{"formula": "Sr4Ga11Ge12", "sg": "Pm-3n", "xc": "r2SCAN", "total magnetic moment per formula unit [μB]": 0.00}
{"formula": "Na2CaCo2F8", "sg": "R-3m", "xc": "PBE+U", "remark": "another spin order may be lower", "total magnetic moment per formula unit [μB]": 6.01}
{"formula": "V6PdSb", "sg": "Pm-3", "xc": "r2SCAN-L", "remark": "other calculations of this phase find no net moment", "net magnetic moment [μB/formula unit]": 2.73}
{"formula": "Ag2Fe2ZrO5", "sg": "P-1", "xc": "r2SCAN+U", "magnetic moment [μB/formula unit]": 0.33}